| Formula | Space group | Functional | Result |
|---|---|---|---|
| F₆K₃V | C2/m | r2SCAN+U | splitting between the top valence band and the next same-spin band 0.00 eV |
| Mo₈TaV₂ | C2/m | r2SCAN meta-GGA | ε2^inter(3 eV) 23; ε2^inter(5 eV) 18 |